Compound & Symmetry & System & Theory & Remark & Result \\
\hline
Mg5SSeTe3 & R3m & under uniaxial strain of +2.4% in the [1-100] direction, other dimensions fixed & DFT-PBEsol & - & hole mass (harmonic mean over directions) 0.489 m_e; energy relative to the unstrained cell 3.167 meV/atom; uniaxial stress, positive in tension 1.444 GPa \\
Zr2NbGa intermetallic & P4/mmm & - & DFT-r2SCAN & - & electrons per atom (filled shells, Ga 4p) 2.4; band centre from the Fermi level (filled shells, Ga 4p) -2.35 eV \\
Co5Pd2Ni5 intermetallic & C2/m & biaxial ε∥ = -3%, (010) plane & SOGGA & - & net magnetic moment 1.05 μB/atom \\
SrSc4Mg5 intermetallic & P4/mmm & - & DFT-r2SCAN & - & states at the Fermi level 0.88 per eV per atom \\
Ni0.75Co0.25TiO3 & R-3 & randomly substituted solid solution & r2SCAN+U & - & density 5.04 g/cm³; volume above Vegard's law 0.0 % \\
Sc2ZrZn intermetallic & P4mm & - & DFT (LDA) & - & density of states within about 0.2 eV of the Fermi level 1.361 states/eV per atom; mean Fermi velocity 1.776 10⁵ m/s \\
Cd3ZnTe3S & Pmm2 & - & DFT-HSE06 & - & mean distance from Te to its 4 nearest neighbours 2.792 Å \\
Ga3Al2Bi5 & C2 & - & DFT-r2SCAN & - & formation energy -0.01 eV/atom \\
ZrPd8 intermetallic & I4/mmm & - & EAM (force field) & without LO-TO splitting & highest zone-center phonon frequency 211 cm-1 \\
Cr3TeI6Br & P3m1 & - & r2SCAN+U+rVV10 & - & mean electron effective mass 0.87 m_e \\
Hf2NiPt intermetallic & Amm2 & - & DFT-r2SCAN & - & states at the Fermi level 0.50 per eV per atom \\
Mg(NH3)2Br2 & Pnma & - & r2SCAN+rVV10 & - & quadrupole coupling size (Br) 65.6 MHz; highest NQR line (Br) 33.0 MHz \\